{"formula": "SrCaIr4Ge4", "sg": "Cmmm", "xc": "HSE06", "average volume per atom [Å3/atom]": 18.3}